DFT results

| Compound | Symmetry | Theory | Result |
|---|---|---|---|
| La₂Rh₄GeAs₃ | P4̄m2, #115 | r²SCAN | 5d orbital population per La atom (occupied states) 2.2; centroid of the occupied La 5d PDOS (E_F = 0) -2.74 eV; 4f orbital population per La atom (occupied states) 0.2; centroid of the occupied La 4f PDOS (E_F = 0) -2.00 eV; 4d orbital population per Rh atom (occupied states) 8.3; centroid of the occupied Rh 4d PDOS (E_F = 0) -2.87 eV |
| Ca₂LaMn₃O₉ | Pnma, #62 | r2SCAN+U | 5d orbital population per La atom (occupied states) 1.2; centroid of the occupied La 5d PDOS (E_F = 0) -3.95 eV; 4f orbital population per La atom (occupied states) 0.2; centroid of the occupied La 4f PDOS (E_F = 0) -2.90 eV; 3d orbital population per Mn atom (occupied states) 4.8; centroid of the occupied Mn 3d PDOS (E_F = 0) -4.69 eV |